{"compound": "BiAuPt", "space_group": "F-43m, cubic", "method": "r2SCAN", "mean atomic volume [Å3/atom]": 23}
{"compound": "Sm3NaGeS7", "space_group": "P63, hexagonal", "system": "at T = 300 K", "method": "r2SCAN", "frequency at which the normalised accumulated lattice thermal conductivity reaches 50% [cm-1]": 38, "frequency at which the normalised accumulated lattice thermal conductivity reaches 90% [cm-1]": 87}
{"compound": "Cd5S3Se2", "space_group": "I-4m2, tetragonal", "system": "uniaxial strain ∥ [001]: +2%", "method": "HSE06", "mean lateral strain ε_lat [%]": -0.816}
{"compound": "BiSc4P2", "space_group": "Cmcm, orthorhombic", "method": "r2SCAN", "N_3d(EF) of Sc in states/(eV·Sc atom)": 0.88, "N_6s(EF) of Bi in states/(eV·Bi atom)": 0.004, "N_6p(EF) of Bi in states/(eV·Bi atom)": 0.098, "N_3p(EF) of P in states/(eV·P atom)": 0.063}
{"compound": "CuCdO2", "space_group": "I-42d, tetragonal", "method": "MACE-MPA-0 (machine-learned potential)", "mean atomic volume [Å3/atom]": 14}
{"compound": "LuAuSi", "space_group": "P-6m2", "method": "r2SCAN+SOC", "remark": "The undoped crystal's own electrons and holes change the coefficient by 10 μV/K or more up to 10²⁰ per cm³ at 300 K, up to 10²⁰ at 600 K and up to 10²¹ at 900 K, and the second set's often at heavier doping and lower temperature too. Those values, of which some even have their sign reversed, hang on the overlap, and on giving electrons and holes the same relaxation time. r2SCAN can close a real gap. HSE06 gives these bands no gap", "intrinsic Seebeck coefficient along the a axis at 300 K [uV/K]": 0, "intrinsic Seebeck coefficient along the a axis at 600 K [uV/K]": 0, "intrinsic Seebeck coefficient along the a axis at 900 K [uV/K]": 0, "thermoelectric power of the undoped crystal parallel to the c axis at 300 K [uV/K]": -47, "thermoelectric power of the undoped crystal parallel to the c axis at 600 K [uV/K]": -78, "thermoelectric power of the undoped crystal parallel to the c axis at 900 K [uV/K]": -94}
{"compound": "P213 CoSi(100) on P4/nmm BaZrN2(001)", "method": "r2SCAN+rVV10", "shortest interatomic distance across the interface [Å]": 1.82, "interface dipole potential [eV]": 3.84}
{"compound": "Ba6Sb2AsSe", "space_group": "P21/c", "method": "r2SCAN+rVV10", "N(EF) with SOC [per eV per atom]": 0.33}